{"compound": "GdAg2FeO4", "space_group": "P-3m1, No. 164", "method": "r2SCAN+U", "average QTAIM charge of Ag [e]": 0.51, "average QTAIM charge of Gd [e]": 2.07, "average QTAIM charge of Fe [e]": 1.91, "average QTAIM charge of O [e]": -1.25}
{"compound": "Na6Cd7S10", "space_group": "Cm, No. 8", "method": "r²SCAN", "average QTAIM charge of Na [e]": 0.86, "average QTAIM charge of Cd [e]": 0.89, "average QTAIM charge of S [e]": -1.14}
{"compound": "Ba3Pd2Ga3", "space_group": "Cmcm, No. 63", "method": "r²SCAN", "average QTAIM charge of Ba [e]": 1.13, "average QTAIM charge of Pd [e]": -1.07, "average QTAIM charge of Ga [e]": -0.42}
{"compound": "Rb2Y2Te3Se", "space_group": "P3m1", "method": "r2SCAN+rVV10", "average QTAIM charge of Rb [e]": 0.78, "average QTAIM charge of Y [e]": 1.91, "average QTAIM charge of Te [e]": -1.32, "average QTAIM charge of Se [e]": -1.41}
{"compound": "CaLaPtAu", "space_group": "F-43m, No. 216", "method": "r²SCAN", "average QTAIM charge of Ca [e]": 1.38, "average QTAIM charge of La [e]": 1.53, "average QTAIM charge of Pt [e]": -1.63, "average QTAIM charge of Au [e]": -1.28}
{"compound": "CaAs2P", "space_group": "P-1, No. 2", "method": "r²SCAN", "average QTAIM charge of Ca [e]": 1.45, "average QTAIM charge of As [e]": -0.57, "average QTAIM charge of P [e]": -0.30}
{"compound": "Co3PtAl4", "space_group": "P4/mmm, No. 123", "method": "r²SCAN", "average QTAIM charge of Co [e]": -1.99, "average QTAIM charge of Pt [e]": -2.05, "average QTAIM charge of Al [e]": 2.00}
{"compound": "Pd6CuGa5", "space_group": "P2/m, No. 10", "method": "r²SCAN", "average QTAIM charge of Pd [e]": -0.53, "average QTAIM charge of Cu [e]": 0.22, "average QTAIM charge of Ga [e]": 0.60}
{"compound": "Ca2MnRh4Ge3", "space_group": "P-4m2", "method": "r²SCAN", "average QTAIM charge of Ca [e]": 1.43, "average QTAIM charge of Mn [e]": 0.68, "average QTAIM charge of Rh [e]": -0.89, "average QTAIM charge of Ge [e]": 0.01}
{"compound": "RbMgZnF6", "space_group": "Imma, No. 74", "method": "r²SCAN", "average QTAIM charge of Rb [e]": 0.94, "average QTAIM charge of Mg [e]": 1.79, "average QTAIM charge of Zn [e]": 1.73, "average QTAIM charge of F [e]": -0.74}
{"compound": "V3Pd2Pt3", "space_group": "Immm", "method": "r²SCAN", "average QTAIM charge of V [e]": 1.23, "average QTAIM charge of Pd [e]": -0.36, "average QTAIM charge of Pt [e]": -0.99}
{"compound": "Ti4RhIr", "space_group": "C2/m, No. 12", "method": "r²SCAN", "average QTAIM charge of Rh [e]": -1.52, "average QTAIM charge of Ir [e]": -1.90}